Simulation summary

Formula & Space group & Functional & Result \\
\hline
Sn$_{3}$ZnO$_{4}$ & P4mm, #99 & rVV10 & cell volume V (8 atoms) 144.8 Å³ \\
Zr3MoN6 & Pnma & DFT (r2SCAN) & cell volume V 547.2 Å³; number of formula units Z 4; volume per atom 13.68 Å³ \\
Ca$_{2}$CuAg & P2$_{1}$/m, #11 & DFT (r2SCAN) & cell volume V 202.2 Å³; number of atoms in the cell 8 \\
orthorhombic ReMo3S8 & Pmm2 & PBE+D3(BJ) & cell volume V 205.4 Å³; number of formula units Z 1 \\
NbMo$_{3}$ & R-3m, #166 & PET-OMAD-S (machine-learned potential) & cell volume V (hexagonal axes, 12 atoms) 189.7 Å³ \\
B$_{3}$As$_{2}$P & I-4m2, #119 & hybrid DFT (HSE06) & cell volume V (12 atoms) 154.6 Å³ \\
Ag$_{3}$Al$_{2}$GaS$_{6}$ & P31m, #157 & CAM-B3LYP & cell volume V 226.4 Å³; number of formula units Z 1; volume per atom 18.86 Å³ \\
Sc$_{2}$HfGa$_{5}$ & I4mm, #107 & DFT (r2SCAN) & cell volume V (Z = 2) 286.0 Å³; volume per atom 17.88 Å³ \\
ZrMoO$_{5}$ & Pmn2$_{1}$, #31 & DFT (PBEsol) & cell volume V (14 atoms) 200.2 Å³ \\
CdTeMoO6 & P-421m & rev-vdW-DF2 & cell volume V (Z = 2) 254.5 Å³ \\
In$_{3}$PAsSb & Imm2, #44 & MACE-MPA-0 (machine-learned potential) & cell volume V 367.7 Å³; number of atoms in the cell 12 \\
CdZnSeTe & Cm, #8 & Stillinger-Weber (force field) & cell volume V (16 atoms) 444.2 Å³ \\
LaRh$_{2}$Zn$_{2}$B & P4/mmm, #123 & LAK & cell volume V (Z = 1) 102.9 Å³; volume per atom 17.15 Å³ \\
Hf$_{2}$WGa$_{3}$ & R-3m, #166 & N12 & cell volume V (hexagonal axes) 302.4 Å³; number of atoms in the cell 18; volume per atom 16.80 Å³ \\
Mg$_{2}$LiInSe$_{4}$ & Cm, #8 & hybrid DFT (HSE06) & cell volume V (16 atoms) 421.6 Å³ \\
AlGaN2 & P-4m2 & PET-OMat-S (machine-learned potential) & cell volume V 89.54 Å³; number of formula units Z 2 \\